First-principles data

a tetragonal Sr2Pt4Ga3Al(001) slab (P-4m2) (terminated by a half-occupied layer of Sr, with Pt beneath) was studied in DFT (r2SCAN), where its workfunction equals 2.23 eV.
Within DFT (PBEsol), the (10-10) surface of Mg3Y2Cu (P63/mmc) (15.2 Å film) is found to have a workfunction of 3.36 eV.
a cubic LiCuAs(210) slab (F-43m) was studied in DFT (PBEsol), where its workfunction equals 3.82 eV.
Within DFT (PBEsol), a (10-10) film of BaSr (about 11 Å thick, with Cs for the outermost Ba) is found to have a workfunction of 2.21 eV.
Within DFT (r2SCAN), a cubic Mn3ZnC(100) slab (Pm-3m) (MnZn-terminated, with Mn2C beneath) is found to have a workfunction of 4.05 eV.
Within DFT (r2SCAN), an orthorhombic Sc2RhCuGa4(102) slab (Amm2) (Sc-terminated, with 2 Ga beneath) is found to have a workfunction of 3.86 eV.
Within DFT (r2SCAN), a tetragonal CeOs4B4(001) slab (P4_2/n) (Os2B2-terminated, with Ce beneath) is found to have a workfunction of 4.21 eV.
Within DFT (r2SCAN), the (01-12) surface of Gd5Fe2B6 (R-3m) (ending in Fe over 2 B) is found to have a workfunction of 3.59 eV.
Within DFT (r2SCAN), an orthorhombic PuTcB4(100) slab (Pbam) (terminated by B (out of PuTcB2), with B, PuTcB (out of PuTcB2) and B beneath) is found to have a workfunction of 3.96 eV.
The (11-20) surface of Ir2CoPt (R3m) (6.7 Å film) was studied in DFT (PBEsol), where its workfunction equals 4.89 eV.
The (001) surface of LaGa3 (C2/m) (6.9 Å film) was studied in DFT (PBEsol), where its workfunction equals 4.04 eV.
Within DFT (r2SCAN), a rhombohedral CoNi3(0001) slab (R-3m) is found to have a workfunction of 4.82 eV.
a tetragonal VMo2O6(100) slab (P4_2/mnm) (terminated by 3 O, with VMo2 beneath) was studied in DFT (r2SCAN), where its workfunction equals 5.82 eV.
Within r2SCAN+rVV10, the (001) surface of BaAgAuBi2 (P21/m) (ending in half a plane of Ag over Ba) is found to have a workfunction of 3.08 eV.
A (100)-cut slab of Rh4Ni5 (thickness ≈ 8 Å, indexed as {110} in the underlying cubic cell) was studied in DFT (PBEsol), where its workfunction equals 4.51 eV.
an orthorhombic Ta4W3Fe(011) slab (Pmmm) (terminated by a half-occupied layer of TaFe, with TaW beneath) was studied in DFT (r2SCAN), where its workfunction equals 3.99 eV.
The (001) surface of Ti3Ga2N (P4132) (10.2 Å film) was studied in hybrid DFT (HSE06), where its workfunction equals 3.81 eV.
a monoclinic Ni4Ge3Si(016) slab (P2_1/m) (NM calculation) was studied in DFT (r2SCAN), where its workfunction equals 4.58 eV.
a rhombohedral Co3Ge2(10-11) slab (R-3m) (CoGe-terminated, with Ge beneath) was studied in DFT (r2SCAN), where its workfunction equals 4.68 eV.
Within DFT (r2SCAN), a tetragonal Mn7ZnN2(100) slab (P4/mmm) (Mn3Zn-terminated, with Mn4N2 beneath) is found to have a workfunction of 4.36 eV.
a monoclinic MnCoSi2(201) slab (P2_1) (NM calculation) was studied in DFT (PBEsol), where its workfunction equals 4.86 eV.
Within DFT (r2SCAN), a full-Heusler Co2TiGe(331) slab is found to have a workfunction of 3.90 eV.
The (110) surface of Mn2C (Pnnm) was studied in DFT (r2SCAN), where its workfunction equals 3.90 eV.
The (110) surface of Gd4Ru6O19 (I23) (ending in O (out of GdO3) over Ru) was studied in DFT (r2SCAN), where its workfunction equals 4.91 eV.